- TlHgCl3 (thallium mercury chloride) (Pnma): r²SCAN+rVV10 formation energy per atom -1.02 eV per atom
- C20H30Se (C2): HSE computed E_g^dir 4.80 eV, computed band gap with SOC 4.77 eV
- PtAuIn2 intermetallic (P-3m1): r²SCAN width of the hyperbolic region 0.00 eV, interband ε_2 averaged over 800–2500 nm 20
- AgHg2BSe4 (I-4): r²SCAN+rVV10 E_hull 49 meV per atom, E_coh 2.88 eV per atom, density 7.31 g/cm3, formation energy per atom including spin-orbit coupling -0.168 eV per atom